Calculated properties

r²SCAN run on Na2BiCuCl6 (R3) finished: least principal strain coefficient in a field along the polar axis = -2.3 pC/N, largest coupling of a shear thickness vibration = 2.4 %, largest transverse coefficient e31,f of a clamped film = 0.12 C/m², largest harvesting figure e31,f²/ε = 0.2 GPa